Calculated properties

When Th₂LiTe₃ (space group R3̄m) is calculated with r2SCAN+rVV10, the unit cell volume (hexagonal axes) is 544.1 Å³, the number of formula units Z is 3 and the volume per atom is 30.23 Å³.
When β-ZrSi (space group Cmcm) is calculated with GGA-PBEsol, the unit cell volume is 138.1 Å³, the number of formula units Z is 4 and the volume per atom is 17.27 Å³.
When InNaO (space group P4/mmm) is calculated with CHGNet 0.3.0 (machine-learned potential), the unit cell volume (3 atoms) is 53.12 Å³.
We ran r2SCAN meta-GGA on ordered Sr₀.₅Ca₀.₅Ge (space group Amm2) and found that its unit cell volume is 214.4 Å³, its number of atoms in the cell is 8 and its volume per atom is 26.79 Å³.
When Hg4Te3Se (space group P-43m) is calculated with Stillinger-Weber (force field), the unit cell volume (8 atoms) is 258.0 Å³.
We ran r2SCAN+U+rVV10 on iron sesquioxide (space group C2/m) and found that its unit cell volume (10 atoms) is 105.7 Å³.
We ran rev-vdW-DF2 on Ge2Sb2Se5 (space group P3m1) and found that its unit cell volume is 448.7 Å³ and its number of formula units Z is 2.
When Be₂LiCsAs₂ (space group P3̄m1) is calculated with r2SCAN+rVV10, the unit cell volume is 121.9 Å³ and the number of formula units Z is 1.
When chromium diphosphide (space group C2/m) is calculated with r2SCAN+rVV10, the unit cell volume is 149.3 Å³, the number of formula units Z is 4 and the volume per atom is 12.44 Å³.
We ran PBE+D4 on cesium strontium trifluoride (space group Pm3̄m) and found that its unit cell volume is 112.8 Å³ and its number of atoms in the cell is 5.
We ran r2SCAN meta-GGA on Bi₃Pd₆Sb (space group Pmm2) and found that its unit cell volume is 198.8 Å³ and its number of formula units Z is 1.
When Pt₆Fe₇ (space group R3̄m) is calculated with r2SCAN meta-GGA, the unit cell volume (hexagonal axes, Z = 3) is 527.7 Å³.
When Rb₂Ge₂Se₅ (space group C2/c) is calculated with r2SCAN+rVV10, the unit cell volume (72 atoms) is 2311 Å³.
When KInCl3 (space group R3) is calculated with HSE06 hybrid DFT, the unit cell volume (hexagonal axes, Z = 6) is 979.9 Å³.
When Ta₄MnAg₅Cs₁₀Te₂₀ (space group Fdd2) is calculated with r2SCAN+rVV10, the unit cell volume is 12850 Å³, the number of formula units Z is 8 and the volume per atom is 40.15 Å³.
We ran WC on Cu₄PdSb (space group F4̄3m) and found that its unit cell volume (24 atoms) is 329.3 Å³.
When YLa₂Cl₉ (space group P6₃) is calculated with r2SCAN meta-GGA, the unit cell volume is 751.0 Å³ and the number of formula units Z is 2.
We ran r2SCAN meta-GGA on BiCaNaN₂ (space group Pmmm) and found that its unit cell volume (5 atoms) is 119.0 Å³.
We ran r2SCAN meta-GGA on ZnSr₂Ba (space group I4/mmm) and found that its unit cell volume (16 atoms) is 708.6 Å³ and its volume per atom is 44.29 Å³.
When sodium metaborate (space group P2₁/c) is calculated with r2SCAN meta-GGA, the unit cell volume (16 atoms) is 176.2 Å³.
When CoScLiSb (space group F4̄3m) is calculated with r2SCAN meta-GGA, the unit cell volume (Z = 4) is 240.0 Å³ and the volume per atom is 15.00 Å³.
When Pu₃PO₃ (space group R3̄) is calculated with r2SCAN meta-GGA, the unit cell volume (hexagonal axes, Z = 6) is 802.2 Å³.
When TlIn₂Hf (space group I4̄m2) is calculated with r2SCAN meta-GGA, the unit cell volume (Z = 2) is 181.1 Å³ and the volume per atom is 22.64 Å³.
We ran GGA-PBEsol on SnSi2C (space group R3m) and found that its unit cell volume (hexagonal axes) is 214.6 Å³ and its number of atoms in the cell is 12.
We ran rVV10 on IrSn2 (space group Fm-3m) and found that its unit cell volume (Z = 4) is 275.4 Å³.
We ran GGA-PBE on elemental iron (space group Fm3̄m) (remark: doubtful) and found that its unit cell volume (4 atoms) is 41.03 Å³.
When Y4Ti4Si3Ge (space group I4mm) is calculated with GGA-PBEsol, the unit cell volume (24 atoms) is 481.2 Å³ and the volume per atom is 20.05 Å³.
We ran MACE-MPA-0 (machine-learned potential) on NbMnZn₂O₆ (space group P1) and found that its unit cell volume is 113.7 Å³ and its number of formula units Z is 1.
When Fe-microcline (FeKSi₃O₈) is calculated with PBE+U, the unit cell volume (26 atoms) is 394.4 Å³.
We ran GGA-PBEsol on BiSbO2Se (space group Cmmm) and found that its unit cell volume (Z = 4) is 348.3 Å³ and its volume per atom is 17.42 Å³.
We ran r2SCAN meta-GGA on HgTlLiO₃ (space group C2/m) and found that its unit cell volume is 319.2 Å³ and its number of atoms in the cell is 24.
When mercury indium selenide (space group C2) is calculated with GGA-PBEsol, the unit cell volume is 395.8 Å³ and the number of atoms in the cell is 14.